Simulation summary

* Ag3AsO4 (silver orthoarsenate) in R3c: r2SCAN electron band mass 0.43 m_e
* Y2Ti3O9 in Pnma: r2SCAN electron band mass 1.40 m_e
* KCr(C2O4)2·2H2O in C2/m: r2SCAN+U electron band mass 9.60 m_e
* AlYCO in R-3m, under uniaxial strain of -0.8% in the [11-20] direction: r2SCAN (remark: doubtful) electron band mass 0.39 m_e